| formula | symmetry | method | result |
|---|---|---|---|
| BaZn4Sn3 | P4/mmm | r2SCAN | ε_2 at 0.5 eV excluding the intraband (Drude) term 46; ε_2 at 0.75 eV excluding the intraband (Drude) term 39; ε_2 at 1 eV excluding the intraband (Drude) term 36; ε_2 at 1.25 eV excluding the intraband (Drude) term 40; ε_2 at 1.5 eV excluding the intraband (Drude) term 23; ε_2 at 2 eV excluding the intraband (Drude) term 20 |
| Ti3MnRu2Al3 | P-62m | r2SCAN | ε_2 at 0.5 eV excluding the intraband (Drude) term 26; ε_2 at 0.75 eV excluding the intraband (Drude) term 40; ε_2 at 1 eV excluding the intraband (Drude) term 29; ε_2 at 1.25 eV excluding the intraband (Drude) term 23; ε_2 at 1.5 eV excluding the intraband (Drude) term 24; ε_2 at 2 eV excluding the intraband (Drude) term 30 |
| CaSc5Au6 | Immm | r2SCAN | ε_2 at 3 eV excluding the intraband (Drude) term 7.7; ε_2 at 5 eV excluding the intraband (Drude) term 6.5 |
| BaCu4SbP2 | P4/mmm | r2SCAN | ε_2 at 0.5 eV excluding the intraband (Drude) term 42; ε_2 at 0.75 eV excluding the intraband (Drude) term 26; ε_2 at 1 eV excluding the intraband (Drude) term 18; ε_2 at 1.25 eV excluding the intraband (Drude) term 14; ε_2 at 1.5 eV excluding the intraband (Drude) term 10; ε_2 at 2 eV excluding the intraband (Drude) term 8.2 |
| TiVC2 | P63/mmc | r2SCAN | ε_2 at 3 eV excluding the intraband (Drude) term 14; ε_2 at 5 eV excluding the intraband (Drude) term 10 |
| Li3Ac2InPb4 | P-4m2 | r2SCAN | ε_2 at 0.5 eV excluding the intraband (Drude) term 22; ε_2 at 0.75 eV excluding the intraband (Drude) term 16; ε_2 at 1 eV excluding the intraband (Drude) term 17; ε_2 at 1.25 eV excluding the intraband (Drude) term 20; ε_2 at 1.5 eV excluding the intraband (Drude) term 18; ε_2 at 2 eV excluding the intraband (Drude) term 23 |
| Ti2NbS6 | C2/m | r2SCAN+rVV10 | ε_2 at 0.5 eV excluding the intraband (Drude) term 3.2; ε_2 at 0.75 eV excluding the intraband (Drude) term 6.5; ε_2 at 1 eV excluding the intraband (Drude) term 7.5; ε_2 at 1.25 eV excluding the intraband (Drude) term 7.6; ε_2 at 1.5 eV excluding the intraband (Drude) term 9.7; ε_2 at 2 eV excluding the intraband (Drude) term 13 |
| La2Y3S4 | C2/m | r2SCAN | ε_2 at 0.5 eV excluding the intraband (Drude) term 56; ε_2 at 0.75 eV excluding the intraband (Drude) term 32; ε_2 at 1 eV excluding the intraband (Drude) term 27; ε_2 at 1.25 eV excluding the intraband (Drude) term 19; ε_2 at 1.5 eV excluding the intraband (Drude) term 14; ε_2 at 2 eV excluding the intraband (Drude) term 5.7 |
| NbMoRh6 | P4/mmm | r2SCAN | ε_2 at 3 eV excluding the intraband (Drude) term 30; ε_2 at 5 eV excluding the intraband (Drude) term 7.0 |
| YZr4Rh5 | P4/mmm | r2SCAN | ε_2 at 0.5 eV excluding the intraband (Drude) term 109; ε_2 at 0.75 eV excluding the intraband (Drude) term 44; ε_2 at 1 eV excluding the intraband (Drude) term 25; ε_2 at 1.25 eV excluding the intraband (Drude) term 19; ε_2 at 1.5 eV excluding the intraband (Drude) term 15; ε_2 at 2 eV excluding the intraband (Drude) term 12 |
| MoRh5Pt2 | Pbam | r2SCAN | ε_2 at 3 eV excluding the intraband (Drude) term 20; ε_2 at 5 eV excluding the intraband (Drude) term 4.9 |
| Ba2PtIn | Cm | r2SCAN+rVV10 | ε_2 at 3 eV excluding the intraband (Drude) term 4.7; ε_2 at 5 eV excluding the intraband (Drude) term 3.2 |
| La3Pt2ZnIn3 | P-62m | r2SCAN | ε_2 at 0.5 eV excluding the intraband (Drude) term 51; ε_2 at 0.75 eV excluding the intraband (Drude) term 47; ε_2 at 1 eV excluding the intraband (Drude) term 40; ε_2 at 1.25 eV excluding the intraband (Drude) term 35; ε_2 at 1.5 eV excluding the intraband (Drude) term 36; ε_2 at 2 eV excluding the intraband (Drude) term 18 |
| Y3Co4B4N3 | I4/mmm | r2SCAN | ε_2 at 3 eV excluding the intraband (Drude) term 12; ε_2 at 5 eV excluding the intraband (Drude) term 5.0 |
| Y2Pt6Ge | P-3m1 | r2SCAN | ε_2 at 3 eV excluding the intraband (Drude) term 15; ε_2 at 5 eV excluding the intraband (Drude) term 7.6 |
| CaRh2Zn3 | P6/mmm | r2SCAN | ε_2 at 0.5 eV excluding the intraband (Drude) term 57; ε_2 at 0.75 eV excluding the intraband (Drude) term 40; ε_2 at 1 eV excluding the intraband (Drude) term 28; ε_2 at 1.25 eV excluding the intraband (Drude) term 23; ε_2 at 1.5 eV excluding the intraband (Drude) term 23; ε_2 at 2 eV excluding the intraband (Drude) term 14 |
| Cu6InAl | Pmm2 | r2SCAN | ε_2 at 0.5 eV excluding the intraband (Drude) term 47; ε_2 at 0.75 eV excluding the intraband (Drude) term 34; ε_2 at 1 eV excluding the intraband (Drude) term 17; ε_2 at 1.25 eV excluding the intraband (Drude) term 9.2; ε_2 at 1.5 eV excluding the intraband (Drude) term 5.7; ε_2 at 2 eV excluding the intraband (Drude) term 3.0 |
| CaPd2Au | P4/mmm | r2SCAN | ε_2 at 3 eV excluding the intraband (Drude) term 12; ε_2 at 5 eV excluding the intraband (Drude) term 5.6 |
| Ba5AgAu4 | P4/mmm | r2SCAN | ε_2 at 3 eV excluding the intraband (Drude) term 3.5; ε_2 at 5 eV excluding the intraband (Drude) term 5.3 |
| Mg2MnNi2 | Immm | r2SCAN | ε_2 at 0.5 eV excluding the intraband (Drude) term 45; ε_2 at 0.75 eV excluding the intraband (Drude) term 37; ε_2 at 1 eV excluding the intraband (Drude) term 35; ε_2 at 1.25 eV excluding the intraband (Drude) term 27; ε_2 at 1.5 eV excluding the intraband (Drude) term 21; ε_2 at 2 eV excluding the intraband (Drude) term 17 |
| ordered CoSn0.5Ge0.5 | P21/c | r2SCAN | ε_2 at 3 eV excluding the intraband (Drude) term 14; ε_2 at 5 eV excluding the intraband (Drude) term 14 |
| CaPtSi | P21/c | r2SCAN | ε_2 at 0.5 eV excluding the intraband (Drude) term 20; ε_2 at 0.75 eV excluding the intraband (Drude) term 21; ε_2 at 1 eV excluding the intraband (Drude) term 24; ε_2 at 1.25 eV excluding the intraband (Drude) term 28; ε_2 at 1.5 eV excluding the intraband (Drude) term 29; ε_2 at 2 eV excluding the intraband (Drude) term 18 |
| MgVRh | I4/mmm | r2SCAN | ε_2 at 0.5 eV excluding the intraband (Drude) term 30; ε_2 at 0.75 eV excluding the intraband (Drude) term 34; ε_2 at 1 eV excluding the intraband (Drude) term 41; ε_2 at 1.25 eV excluding the intraband (Drude) term 47; ε_2 at 1.5 eV excluding the intraband (Drude) term 44; ε_2 at 2 eV excluding the intraband (Drude) term 31 |
| B2 YbAu | - | r2SCAN | ε_2 at 0.5 eV excluding the intraband (Drude) term 75; ε_2 at 0.75 eV excluding the intraband (Drude) term 91; ε_2 at 1 eV excluding the intraband (Drude) term 20; ε_2 at 1.25 eV excluding the intraband (Drude) term 11; ε_2 at 1.5 eV excluding the intraband (Drude) term 7.6; ε_2 at 2 eV excluding the intraband (Drude) term 5.2 |